Q: What does r2SCAN meta-GGA give for Zn2Sc2O5 in No. 160?
A: The ε(0) is 16.

Experiment gives V2O5 (Pmmn) a static permittivity of 13.84.
Q: What does r2SCAN+U give for V2O5 in P21/c?
A: The ε(0) is 24.

Task: estimate the r2SCAN meta-GGA result for SrNbF7 in P21/m.
Answer: ε(0) 9

As measured, AlNbO4 (C2/m) at ambient pressure has a static permittivity of 12 (ceramic, microwave frequency).
Q: What does r2SCAN meta-GGA give for AlNbO4 in No. 216 (under 2 GPa pressure)?
A: The ε(0) is 4.

Task: estimate the GGA-PBEsol result for orthorhombic ZnGeN2 in Pna21 (-1% uniaxial strain along [100]).
Answer: ε(0) 11

Q: What does GGA-PBEsol give for LaBiO2Se in P21/m (+3% uniaxial strain along [001])?
A: The ε(0) is 33.

Task: estimate the r2SCAN meta-GGA result for LiH2C5O4 in No. 2.
Answer: ε(0) 4

Measurements on unstrained SrSnO3 (Pnma) find a static permittivity of 12 (ceramic).
Task: estimate the GGA-PBEsol result for SrSnO3 in Cmcm (+1.6% uniaxial strain along [100], other dimensions held).
Answer: ε(0) 13